Simulation summary

Compound, Space group, System, Method, Result
hexagonal LiO, "P6₃/mmc, hexagonal", -0.8% biaxial strain parallel to (101̄0), PET-MAD-S 1.6 (machine-learned potential), directionally averaged lattice thermal conductivity κL at 300 K 8.099 W/(m K); lattice thermal conductivity κ⊥ (normal to c) at 300 K 8.830 W/(m K); lattice thermal conductivity κL along c at 300 K 6.636 W/(m K); direction-averaged lattice contribution to the thermal conductivity at 300 K with every element isotopically pure 8.205 W/(m K)
LiH₂PO₄, "Pna2₁, orthorhombic", -, DFT-r2SCAN, shortest H–O bond length 0.99 Å; shortest P–O bond length 1.50 Å; shortest Li–O bond length 1.93 Å
Mn₇FeO₁₀Cl₃, "Fm3̄m, cubic", -, r²SCAN+U, B/G ratio 2.42; compressional wave velocity 7.13 km s⁻¹; transverse sound velocity 3.68 km s⁻¹; mean sound speed 4.12 km s⁻¹; Debye temperature TD 515 K; minimum lattice thermal conductivity 1.4 W/(m K)
Hf₂FeCu, "Fm3̄m, cubic", -, DFT-r2SCAN, Curie temperature 441 K; magnetic transition temperature from mean-field theory (MFT) 522 K; paramagnetic Curie temperature θp 522 K; spin wave (SW) bandwidth WSW 263 meV
LuHfF7, P21, -, DFT-r2SCAN, per-atom electron population of the occupied Lu(5d) states 0.9; occupied Lu 5d band center relative to the valence band maximum -2.89 eV; per-atom electron population of the occupied Lu(4f) states 14; occupied Lu 4f band center relative to the valence band maximum -0.28 eV; per-atom electron population of the occupied Hf(5d) states 1.4; occupied Hf 5d band center relative to the valence band maximum -3.24 eV
Sc₄PtAl₃, "P4/mmm, tetragonal", -, DFT-r2SCAN, elastic shear modulus 45.7 GPa; modulus of elasticity 118 GPa; Poisson's ratio ν 0.29; calculated density 5.04 g cm⁻³; bulk modulus B 94.3 GPa; universal anisotropy factor AU 3.2
benitoite-type BaZrSi₃O₉, -, -, DFT-r2SCAN, Frohlich coupling strength for holes 7.93; average longitudinal optical (LO) phonon energy 59 meV
Ti₃SbS₈, "R3̄m, rhombohedral", -, r²SCAN+rVV10, Ti 3d PDOS at EF (states/eV/Ti atom) 0.55; Sb 5s PDOS at EF (states/eV/Sb atom) 0.42; Sb 5p PDOS at EF (states/eV/Sb atom) 0.024; S 3p PDOS at EF (states/eV/S atom) 0.12
Cs₂BiWO₄(PO₄), "Ibca, orthorhombic", -, DFT-r2SCAN, vibrational contribution to the free energy at 50 K 65 meV per atom; vibrational contribution to the free energy at 100 K 61 meV per atom; vibrational contribution to the free energy at 200 K 44 meV per atom; vibrational contribution to the free energy at 298 K 19 meV per atom; vibrational contribution to the free energy at 600 K -93 meV per atom; vibrational contribution to the free energy at 1000 K -296 meV per atom
BaSn₂O₃, "C2, monoclinic", -, DFT-r2SCAN, static relative permittivity 13.2
Ba5SrMg6, Immm, -, DFT-r2SCAN, plasma energy ħω_p 3.09 eV; square root of the mean-square Fermi velocity 4.37 ×10⁵ m/s; resistivity–mean free path product (ρλ) 23.8 ×10⁻¹⁶ Ω m²; minimum plasma energy ħω_p 3.03 eV; Drude plasma energy (maximum over directions) 3.13 eV; resistivity × MFP along the best axis 22.8 ×10⁻¹⁶ Ω m²
Mg₃Cu₄Sn, "I4/mmm, tetragonal", -, PET-OMat-S (machine-learned potential), "elastic stiffness constant C44 54.14 GPa; Poisson's ratio (Voigt–Reuss–Hill average) 0.322; vL (polycrystal) 4.410 km s⁻¹; speed of sound (shear waves, polycrystal) 2.262 km s⁻¹; ΘD (elastic) 300.2 K"